Q: What does RPBE give for Ba3CS (space group P-1, no. 2) (compare: mixture)?
A: The volume calculated with the RPBE functional is 42.08 Å3/atom, the formation energy computed using the RPBE functional is -0.808 eV per atom and the maximum atomic moment m_max at the RPBE level is 0.09 Bohr magnetons.